{"compound": "Pr2Ti2O5S2", "space_group": "I4/mmm", "system": "(001) surface, ending in S over Pr, from the bulk band edges", "method": "r²SCAN", "remark": "4f levels left out", "surface electron affinity (EA) [eV]": 5.12}
{"compound": "rhombohedral Ba3ZnO4 (10-14)", "space_group": "R-3c", "system": "top layer Ba, then O, from the bulk band edges", "method": "HSE06", "surface electron affinity (EA) [eV]": -0.36}
{"compound": "Ti2FeNiSb2", "space_group": "R3m", "system": "(01-12) surface, ending in 2 Sb over FeNi, from the bulk band edges", "method": "r²SCAN", "surface electron affinity (EA) [eV]": 3.82}
{"compound": "2H-tungsten diselenide (0001)", "system": "top layer Se, then W, from the bulk band edges", "method": "HSE06", "surface electron affinity (EA) [eV]": 3.68, "measured": "WSe2 (P63/mmc): surface electron affinity = 4 eV (n-type)"}
{"compound": "AgZn2AlTe4", "space_group": "I-42m", "system": "(001) surface, ending in half a plane of Zn over 2 Te, from the bulk band edges", "method": "r2SCAN+rVV10", "surface electron affinity (EA) [eV]": 3.60}
{"compound": "stannite copper cadmium germanium selenide (1 0 1)", "space_group": "I-42m", "system": "top layer half a plane of Cd, then Se, from the bulk band edges", "method": "r²SCAN", "surface electron affinity (EA) [eV]": 4.72}
{"compound": "monoclinic Ba2Sb3 (1 0 -1)", "space_group": "P21/c", "system": "top layer Sb, then 4 Sb, from the bulk band edges", "method": "HSE06", "surface electron affinity (EA) [eV]": 3.11}
{"compound": "ZnBeS2", "space_group": "Pna21", "system": "(110) surface, ending in BeS over BeS, from the bulk band edges", "method": "HSE06", "surface electron affinity (EA) [eV]": 2.33}
{"compound": "AsS2", "space_group": "P21", "system": "(21-2) surface, ending in 2 S over half a plane of As4S6, S, AsS (out of AsS2) and AsS, from the bulk band edges", "method": "r2SCAN+rVV10", "surface electron affinity (EA) [eV]": 4.34}
{"compound": "AuInTe2", "system": "neutral missing Au atom (v_Au) in a sheet, 32-atom cell", "method": "HSE06", "electron affinity (EA) [eV]": 4.55}
{"compound": "rooseveltite (bismuth arsenate)", "system": "(0 0 1) slab, top layer O, then 2 O, from the bulk band edges", "method": "HSE06", "surface electron affinity (EA) [eV]": 3.96}
{"compound": "Sr2NiO3Cl", "system": "thin (100)-oriented layer, about 8 Å thick", "method": "HSE06", "remark": "doubtful", "electron affinity (EA) [eV]": 4.63}
{"compound": "Sb6STe8", "system": "two-dimensional (2D) nanosheet", "method": "HLE17", "remark": "doubtful", "electron affinity (EA) [eV]": 5.54}
{"compound": "monoclinic Sr2LaSbO6 (0 0 1)", "space_group": "P21/c", "system": "top layer O, then O and LaSb, from the bulk band edges", "method": "r²SCAN", "surface electron affinity (EA) [eV]": 0.90}
{"compound": "aluminum monotelluride", "system": "two-dimensional (2D) nanosheet", "method": "PBEsol", "electron affinity (EA) [eV]": 3.23}
{"compound": "tetragonal Ag2ZnGeTe4 (1 1 0)", "space_group": "I-4", "system": "top layer Te, then AgZn, from the bulk band edges", "method": "HSE06", "surface electron affinity (EA) [eV]": 5.12}
{"compound": "Ag2Cu3F8", "space_group": "C2/m", "system": "(110) surface, 15.3 Å film", "method": "r2SCAN+rVV10", "remark": "doubtful: the cells may differ in a second way, such as a distortion that only some of them made, so their differences needn't come from the stated change", "surface electron affinity (EA) [eV]": 5.79}
{"compound": "MoSn2O6", "space_group": "P42/mnm", "system": "(001) surface, 9.7 Å film", "method": "r²SCAN", "surface electron affinity (EA) [eV]": 4.37}
{"compound": "orthorhombic Bi(HSeO3)(SeO3)", "space_group": "Cmc21", "system": "(1 0 0) slab, top layer 2 O, then BiHSe2O2, from the bulk band edges", "method": "r2SCAN+rVV10", "surface electron affinity (EA) [eV]": 2.21}
{"compound": "monoclinic Gd11Y5O24 (1 1 0)", "space_group": "C2", "system": "top layer GdO2, then O, 2 Y, O, GdO2 and GdO3, from the bulk band edges", "method": "r²SCAN", "surface electron affinity (EA) [eV]": 0.97}
{"compound": "GaAlBAs3", "space_group": "Cm", "system": "(010) surface, 7.5 Å film", "method": "HLE17", "surface electron affinity (EA) [eV]": 5.00}
{"compound": "Sr4OCl6", "space_group": "P63mc", "system": "(21-30) surface, ending in Cl over Cl (out of SrOCl), Cl, half a plane of Sr, Sr, 2 Cl, half a plane of Sr, SrO (out of SrOCl) and Cl, from the bulk band edges", "method": "HSE06", "surface electron affinity (EA) [eV]": 1.18}
{"compound": "orthorhombic Sr2Al6O11 (0 0 1)", "space_group": "Pnnm", "system": "top layer AlO2 (out of AlO4), then Sr4Al2O6, from the bulk band edges", "method": "HSE06", "surface electron affinity (EA) [eV]": 0.75}
{"compound": "ScSiSe3", "system": "Ge-for-Si substitution (Ge_Si) in a sheet, 1 in 8", "method": "LDA", "electron affinity (EA) [eV]": 5.12}